Computed values

* amorphous Si53Al47 oxynitride with 41% N: r2SCAN+rVV10 (remark: a learned potential made the glass) ρ 2.883 g/cm^3, Young's modulus (Y) 164.722 GPa, mean cationic coordination number ⟨CN⟩ 4.131, mean bond length 1.764 Å, formation energy per atom -2.215 eV atom⁻¹
* Hf5Tl2B8 (P-6m2, no. 187): GGA-PBEsol mass density 12.39 g/cm^3, energy relative to competing phases 30 meV/atom, density of states at the Fermi energy 0.31 per eV per atom
* amorphous B39Al24Si24P13 oxide: r2SCAN+rVV10 (remark: a learned potential made the glass) ρ 2.269 g/cm^3, Young's modulus (Y) 58.782 GPa, mean cationic coordination number ⟨CN⟩ 3.688, mean bond length 1.564 Å, formation energy per atom -2.757 eV atom⁻¹
* SnVO2 (R-3m, no. 166): r2SCAN meta-GGA mass density 6.19 g/cm^3, energy relative to competing phases 133 meV/atom, cohesion energy 5.29 eV atom⁻¹, density of states at the Fermi energy 0.19 per eV per atom